{"compound": "hexagonal ZrHf2N", "space_group": "P6_3/mmc", "method": "DFT (r2SCAN)", "cell volume V [Å³]": 140.0, "number of formula units Z": 2}
{"compound": "monoclinic NiCaSi2O6", "space_group": "C2/c", "method": "rigid-ion Morse (force field)", "conventional cell volume (Z = 4) [Å³]": 446.2}